First-principles data

According to r2SCAN, a neutral vacant Sb site in Pd4Mg3Sb (R-3m) has a change in net magnetic moment per vacancy of 0.00 Bohr magnetons.

At the r²SCAN+U level, a neutral vacant Fe site in FeNi2SbO6 (R3) shows a change in net magnetic moment per vacancy of 4 Bohr magnetons.

According to r2SCAN, a neutral vacant O site in perovskite cadmium hafnate has a change in net magnetic moment per vacancy of 0.00 Bohr magnetons.

At the r2SCAN level, a neutral N vacancy in Zr4CN3 (C2/m) shows a change in net magnetic moment per vacancy of 0.00 Bohr magnetons.